With r²SCAN, we obtain for Y5Mg4Pd2 (Pbam) a density of states at the Fermi energy of 0.90 per eV per atom.
Calculations on Sc4HfP5 (Immm) with r²SCAN yield a density of states at the Fermi energy of 0.18 per eV per atom.
Calculations on Ba2NbS4 (I4/mmm) with r2SCAN+rVV10 yield a density of states at the Fermi energy of 0.29 per eV per atom.
With r²SCAN, we obtain for MgCoZn2 (I4/mmm) a density of states at the Fermi energy of 0.25 per eV per atom.
Calculations on Y4Si7 (C2/m) with r²SCAN yield a density of states at the Fermi energy of 0.44 per eV per atom.
With r²SCAN, we obtain for Ag2Al3 (P-1) a density of states at the Fermi energy of 0.31 per eV per atom.
Calculations on Rh7Ga (Fm-3m) with r²SCAN yield a density of states at the Fermi energy of 0.91 per eV per atom.
Calculations on La2Pt3In4 (Pnma) with r²SCAN yield a density of states at the Fermi energy of 0.44 per eV per atom.
With r²SCAN, we obtain for VIrGe (P-6m2) a density of states at the Fermi energy of 0.60 per eV per atom.
Calculations on RhIrP (F-43m) with r²SCAN yield a density of states at the Fermi energy of 0.27 per eV per atom.
With r²SCAN, we obtain for SrAg2VS4 (I222) a density of states at the Fermi energy of 0.31 per eV per atom.
Calculations on NiPdCu2 (Pmmn) with r²SCAN yield a density of states at the Fermi energy of 0.56 per eV per atom.
With r²SCAN, we obtain for ScRh6P4 (P-6) a density of states at the Fermi energy of 0.39 per eV per atom.
Calculations on Y12Co6Pt (Im-3) with r²SCAN yield a density of states at the Fermi energy of 0.83 per eV per atom.
With r2SCAN+rVV10, we obtain for rocksalt plutonium arsenide a density of states at the Fermi energy of 0.19 per eV per atom.
With r²SCAN, we obtain for Sc4Ni2Pt (R-3m) a density of states at the Fermi energy of 0.63 per eV per atom.
With r²SCAN, we obtain for ScTi2Sn (Cmcm) a density of states at the Fermi energy of 0.63 per eV per atom.
With r²SCAN, we obtain for MgZr2Cu2 (P4/mbm) a density of states at the Fermi energy of 0.76 per eV per atom.
Calculations on TiTa2Se4S2 (P3m1) with r2SCAN+rVV10 yield a density of states at the Fermi energy of 0.40 per eV per atom.
With r²SCAN, we obtain for Sr2MgPd2Al (Ibam) a density of states at the Fermi energy of 0.53 per eV per atom.
Calculations on SrZn13 (Fm-3c) with r²SCAN yield a density of states at the Fermi energy of 0.15 per eV per atom.
Calculations on Cs5Sb2Br12 (C2/m) with r2SCAN+rVV10 yield a density of states at the Fermi energy of 0.34 per eV per atom.
Calculations on Zr3NbAl2 (P-3m1) with r²SCAN yield a density of states at the Fermi energy of 0.71 per eV per atom.
Calculations on Hf6Co16Ge7 (Fm-3m) with r²SCAN yield a density of states at the Fermi energy of 0.38 per eV per atom.